Crystal, Symmetry, Theory, Result
PtCuTe₂ (platinum copper telluride), "P4/mmm, No. 123", DFT-PBEsol, unit-cell volume (4 atoms) 81.33 Å³
Y₂RuPt₃Si₄ (yttrium ruthenium platinum silicide), "P4̄m2, No. 115", DFT-r2SCAN, unit-cell volume 168.7 Å³; number of formula units Z 1
Li₂BC, "P3m1, No. 156", DFT-r2SCAN, unit-cell volume (8 atoms) 80.00 Å³
Ta2NbPt, P4/mmm, r2SCAN+SOC, unit-cell volume (4 atoms) 68.26 Å³
Fe2Cr3O12, R32, r2SCAN+U, unit-cell volume (hexagonal axes) 796.6 Å³; number of formula units Z 3
IrNiSi (iridium nickel silicide), "F4̄3m, No. 216", DFT-PBE, unit-cell volume 171.0 Å³; number of formula units Z 4
Pb4GeSn3, Cmm2, DFT-HSE06, unit-cell volume 586.5 Å³; number of formula units Z 2
Hf₂MnCoIr₂Al₂, "P4̄m2, No. 115", DFT-r2SCAN, unit-cell volume 122.6 Å³; number of atoms in the cell 8
NbRuRhGa, F-43m, DFT-HSE06, unit-cell volume 233.5 Å³; number of formula units Z 4
zinc-blende AlP, F-43m, CHGNet 0.3.0 (machine-learned potential), unit-cell volume (Z = 4) 167.5 Å³
intermetallic Rb₂K₂ZnBi₂, "R3̄m, No. 166", r2SCAN+rVV10, unit-cell volume (hexagonal axes) 959.5 Å³; number of formula units Z 3
intermetallic RuPt, "P4/mmm, No. 123", MACE-MPA-0 (machine-learned potential), unit-cell volume 29.27 Å³; number of atoms in the cell 2
Cu₂MnGeTe₂S₂, "Fmm2, No. 42", DFT-r2SCAN, unit-cell volume (32 atoms) 735.4 Å³
SnSi3, Pmmn, DFT-PBEsol, unit-cell volume 185.8 Å³; number of formula units Z 2
intermetallic Pd₉In₂Sn, "P4/mmm, No. 123", DFT-r2SCAN, unit-cell volume 192.0 Å³; number of formula units Z 1
MgCd₂HgSSe₃, "Pm, No. 6", BEEF-vdW, unit-cell volume 231.8 Å³; number of atoms in the cell 8
GaBP₂, "P3m1, No. 156", DFT-PBEsol, unit-cell volume (8 atoms) 124.6 Å³
Li₄BaP₂ (lithium barium phosphide), "I4₁/amd, No. 141", PET-MAD-S 1.6 (machine-learned potential), unit-cell volume 705.8 Å³; number of atoms in the cell 28
CuPaSn₂S₅ (copper protactinium tin sulfide), "Cmc2₁, No. 36", r2SCAN+rVV10, unit-cell volume (36 atoms) 844.6 Å³
NiZn2Al, Cmcm, DFT-r2SCAN, unit-cell volume (160 atoms) 2098 Å³
AlIn₃SnO₈ (aluminum indium tin oxide), "Cm, No. 8", DFT-r2SCAN, unit-cell volume (Z = 2) 352.5 Å³
TlBa₂F₅ (thallium barium fluoride), "Cm, No. 8", r2SCAN+rVV10, unit-cell volume (80 atoms) 1644 Å³
Nb4GaC2P, P-6m2, DFT-PBEsol, unit-cell volume (Z = 1) 110.2 Å³
ZnPI, "P2₁/m, No. 11", rev-vdW-DF2, unit-cell volume 163.0 Å³; number of formula units Z 2